DFT results

| Compound | Symmetry | Functional | Theoretical least direct gap [eV] |
|---|---|---|---|
| K3CdF6 | P-1 | HSE | 0.96 |